Q: What does HSE06 hybrid DFT give for the random-alloy phase of CuAl₀.₅Sc₀.₅O₂ in R3̄m?
A: The calculated electronic band gap E_g with SOC included is 3.52 eV, the calculated lowest direct bandgap is 3.66 eV and the calculated band-gap bowing is 0.95 eV.

Task: estimate the HSE06 hybrid DFT result for the random-alloy phase of CdGeAs₀.₇₅P₁.₂₅ in I4̄2d.
Answer: calculated electronic band gap E_g with SOC included 1.22 eV and calculated band-gap bowing 0.20 eV

Task: estimate the r2SCAN meta-GGA result for AgAu₂Zn₈ in Immm.
Answer: calculated electronic band gap E_g with SOC included 0.00 eV

Task: estimate the r2SCAN meta-GGA result for ScPt2Ga in P63/mmc.
Answer: calculated electronic band gap E_g with SOC included 0.00 eV

Q: What does r2SCAN meta-GGA give for Hf₂Fe₃Si in P6₃/mmc?
A: The calculated electronic band gap E_g with SOC included is 0.00 eV.

Task: estimate the r2SCAN meta-GGA result for K₃Tl₂PtO₆ in C2/m.
Answer: calculated electronic band gap E_g with SOC included 0.00 eV

Q: What does r2SCAN meta-GGA give for Sc₂Hf₂BiSb in I4mm?
A: The calculated electronic band gap E_g with SOC included is 0.00 eV.

Task: estimate the HSE06 hybrid DFT result for Ba₃SrMg₄F₁₆ in Cm.
Answer: calculated electronic band gap E_g with SOC included 9.12 eV

Q: What does HSE06 hybrid DFT give for the random-alloy phase of Cu₁.₂₅Au₀.₇₅O in Pn3̄m?
A: The calculated electronic band gap E_g with SOC included is 1.43 eV, the calculated band-gap bowing is 0.49 eV and the SOC-corrected bandgap bowing parameter is 0.32 eV.

Task: estimate the r2SCAN meta-GGA result for Zr₃IrAl₃ in Cmcm.
Answer: calculated electronic band gap E_g with SOC included 0.00 eV

Q: What does r2SCAN+rVV10 give for Cs₈AuI₃Br₄ in R3̄m?
A: The calculated electronic band gap E_g with SOC included is 3.88 eV.

Task: estimate the r2SCAN meta-GGA result for PtIn in P6₃/mmc.
Answer: calculated electronic band gap E_g with SOC included 0.00 eV

Q: What does r2SCAN meta-GGA give for Mg₂CuAu₅ in Pbam?
A: The calculated electronic band gap E_g with SOC included is 0.00 eV.

Task: estimate the r2SCAN meta-GGA result for Au₉ZnIn₂ in P1̄.
Answer: calculated electronic band gap E_g with SOC included 0.00 eV

Q: What does r2SCAN meta-GGA give for Hf4Bi2SbAs in P-3m1?
A: The calculated electronic band gap E_g with SOC included is 0.00 eV.

Q: What does r2SCAN meta-GGA give for K3Hg11 in Immm?
A: The calculated electronic band gap E_g with SOC included is 0.00 eV.

Q: What does r2SCAN+rVV10 give for Rb₄Pr₃NpS₈ in R3̄m (remark: 4f levels left out)?
A: The calculated electronic band gap E_g with SOC included is 0.70 eV.

Task: estimate the HSE06 hybrid DFT result for TiSn₈GeO₂₀ in Cmm2.
Answer: calculated electronic band gap E_g with SOC included 3.05 eV, crystallographic density D_x 6.65 g cm⁻³ and formation energy with respect to competing phases 23 meV atom⁻¹

Task: estimate the HSE06 hybrid DFT result for Sn3S4 in R-3m.
Answer: calculated electronic band gap E_g with SOC included 0.00 eV

Q: What does r2SCAN meta-GGA give for PdPt₂Cu₅ in I4/mmm?
A: The calculated electronic band gap E_g with SOC included is 0.00 eV.

Task: estimate the r2SCAN meta-GGA result for BiCuIrO5 in Cc.
Answer: calculated electronic band gap E_g with SOC included 0.00 eV

Task: estimate the HSE06 hybrid DFT result for the random-alloy phase of SrIn₀.₅Y₁.₅O₄ in Pnma.
Answer: calculated electronic band gap E_g with SOC included 4.89 eV

Task: estimate the r2SCAN meta-GGA result for Pt₃CuZn₄ in I4/mmm.
Answer: calculated electronic band gap E_g with SOC included 0.00 eV

Q: What does r2SCAN+rVV10 give for Cs₄Y₃UTe₈ in R3̄m?
A: The calculated electronic band gap E_g with SOC included is 0.15 eV.

Task: estimate the r2SCAN meta-GGA result for Ba₆In₂Sn in Immm.
Answer: calculated electronic band gap E_g with SOC included 0.00 eV

Q: What does HSE06+D3 give for TlAl₇P₈S₃₂ in P4̄?
A: The calculated electronic band gap E_g with SOC included is 3.09 eV and the formation energy with respect to competing phases is 23 meV atom⁻¹.

Q: What does HSE06 hybrid DFT give for YInBi₂ in P4/mmm?
A: The calculated electronic band gap E_g with SOC included is 0.00 eV.

Task: estimate the r2SCAN meta-GGA result for Pt₂B in Fddd.
Answer: calculated electronic band gap E_g with SOC included 0.00 eV

Q: What does HSE06 hybrid DFT give for Na4Tl3CoO8 in R-3m?
A: The calculated electronic band gap E_g with SOC included is 2.22 eV.

Task: estimate the r2SCAN meta-GGA result for HfMn₂ in P6₃/mmc.
Answer: calculated electronic band gap E_g with SOC included 0.00 eV

Task: estimate the r2SCAN meta-GGA result for Rh2Pt9Cu in P4/mmm.
Answer: calculated electronic band gap E_g with SOC included 0.00 eV

Q: What does HSE06 hybrid DFT give for Lu₁₆Ti₁₅SbO₅₆ in R3̄m?
A: The calculated electronic band gap E_g with SOC included is 1.63 eV.